Simulation summary

perovskite HgMnO₃ / r2SCAN+U / net moment per formula unit: 3.0 μB
Dy₄O₉Ra₃ (R32, #155) / r2SCAN (remark: 4f moments left out) / net moment per formula unit: 0.00 μB
Cl₈CsUZn₂ (R3̄, #148) / r2SCAN+U / net moment per formula unit: 3.0 μB
Ni₂P₇Si₅ (C2, #5) / r2SCAN / net moment per formula unit: 0.00 μB